[PBEsol] ordered Cd₀.₇₅Hg₀.₂₅Te (space group P4̄3m, no. 215) (remark: doubtful): unit cell volume (8 atoms) = 274.4 Å³
[r2SCAN] Cs₃ZrF₇ (space group Cm, no. 8): volume of the unit cell = 483.8 Å³, number of formula units Z = 2
[optPBE-vdW] NbCd₃ (space group Pm3̄m, no. 221): volume of the conventional unit cell = 80.61 Å³, number of formula units Z = 1
[MACE-MPA-0 (machine-learned potential)] Pb₂TeSe (space group P4/mmm, no. 123): conventional cell volume = 132.1 Å³, number of formula units Z = 1
[PBEsol] BaGd₂NiO₅ (space group Immm, no. 71): cell volume = 244.9 Å³, number of formula units Z = 2
[r2SCAN] Pd₈Al₂Te (space group C2/m, no. 12): volume of the unit cell = 345.4 Å³, number of formula units Z = 2
[r2SCAN+rVV10] ilmenite-type zinc tin trioxide (space group R3̄, no. 148): unit-cell volume (hexagonal axes) = 338.8 Å³, number of formula units Z = 6, volume per atom = 11.29 Å³
[HISS+SOC] AgAl (space group P213): cell volume V (8 atoms) = 134.3 Å³, volume per atom = 16.78 Å³
[B3LYP] rocksalt rubidium fluoride: unit cell volume = 188.7 Å³, number of atoms in the cell = 8
[WC] macedonite (lead(II) titanate): cell volume V (Z = 1) = 62.11 Å³, volume per atom = 12.42 Å³
[rVV10] cadmium diiodide (space group R3̄m, no. 166): cell volume (hexagonal axes) = 658.3 Å³, number of formula units Z = 6
[r2SCAN] BeSiSb₂ (space group Pmma, no. 51): cell volume = 195.5 Å³, number of formula units Z = 2
[HSE06] CaZrBi2 (space group R-3m): volume of the conventional unit cell (hexagonal axes) = 357.8 Å³, number of formula units Z = 3
[r2SCAN] CsCdCuSe₂ (space group Cmme, no. 67): unit-cell volume = 600.8 Å³, number of atoms in the cell = 20
[PBEsol] GaAl₅P₄Sb₂ (space group Cm, no. 8): unit-cell volume (24 atoms) = 554.8 Å³, volume per atom = 23.12 Å³
[r2SCAN] MnRuAs (space group P-62m): volume of the conventional unit cell (Z = 3) = 132.8 Å³
[r2SCANh] AgSc₃₁Se₃₂S₁₆ (space group P1, no. 1): unit cell volume = 1852 Å³, number of atoms in the cell = 80
[PBE] Hf₂Si₃C₅ (space group R3m, no. 160): volume of the unit cell (hexagonal axes) = 381.2 Å³, number of formula units Z = 3
[r2SCAN] Hf₅VRu₄ (space group P4/mmm, no. 123) (remark: not the ground state; doubtful): unit-cell volume (Z = 1) = 170.1 Å³
[r2SCANh] CaZn₁₅Si₁₆As₁₆P₁₆ (space group C2, no. 5): unit cell volume (Z = 2) = 2606 Å³
[r2SCAN+D3(BJ)-ATM+SOC] AlB₅N₆ (space group P3m1, no. 156): cell volume V (12 atoms) = 125.3 Å³
[BLYP] SbBa₃ (space group Fm3̄m, no. 225): cell volume V = 739.3 Å³, number of formula units Z = 4
[PET-OMat-S (machine-learned potential)] AuPdNi2 (space group I-4m2): conventional cell volume = 110.3 Å³, number of formula units Z = 2
[PBEsol] Mn₅Fe₃Co₄Si₄ (space group P4̄3m, no. 215) (remark: doubtful): unit-cell volume (16 atoms) = 170.1 Å³, volume per atom = 10.63 Å³
[PBEsol] Pb₂V₂O₅(SeO₃)₂ (space group P1̄, no. 2): volume of the unit cell = 471.6 Å³, number of atoms in the cell = 34
[PBEsol] CuBiTe₂ (space group Pnma, no. 62): volume of the unit cell = 464.9 Å³, number of atoms in the cell = 16
[PBEsol] W₂ReMoSn₂ (space group Cmcm, no. 63): unit cell volume = 436.6 Å³, number of formula units Z = 4
[BEEF-vdW] TiBrCl₂ (space group P1, no. 1): unit cell volume = 216.1 Å³, number of formula units Z = 2
[PET-OMAD-S (machine-learned potential)] YSc₄N₅ (space group R3̄m, no. 166): unit cell volume (hexagonal axes) = 352.5 Å³, number of atoms in the cell = 30
[PBEsol] Cr3Ge (space group Pm-3m): volume of the conventional unit cell (Z = 1) = 47.30 Å³
[r2SCAN] Ag₆Zn₃Al₂ (space group R3̄m, no. 166): volume of the unit cell (hexagonal axes, 33 atoms) = 531.3 Å³
[PBE] Al₃AsSb₂ (space group P3m1, no. 156): unit-cell volume = 167.8 Å³, number of formula units Z = 1